r2SCAN+rVV10 gives orthorhombic BiBrF2 [Pmmn, No. 59] a net moment of 0.00 μB/formula unit.
PBEsol gives monoclinic CoFeLi2O4 [C2/m, No. 12] (remark: another spin order may be lower) a net moment of 1.00 μB/formula unit.
r2SCAN gives La2NiSn4 [Amm2] a net moment of 0.00 μB/formula unit.
PBEsol gives hexagonal RuB3 [P-6m2, No. 187] a net moment of 0.00 μB/formula unit.
r2SCAN gives monoclinic Ti3Zn2O8 [P21/c, No. 14] a net moment of 0.00 μB/formula unit.
r2SCAN predicts that tetragonal Cu2BaF8 [I422, No. 97] has a net moment of 0.00 μB/formula unit.
r2SCAN+rVV10 predicts that PtSe [P42/mmc] has a net moment of 0.00 μB/formula unit.
HSE06 gives tetragonal ScSbO4 [I-4m2, No. 119] a net moment of 0.00 μB/formula unit.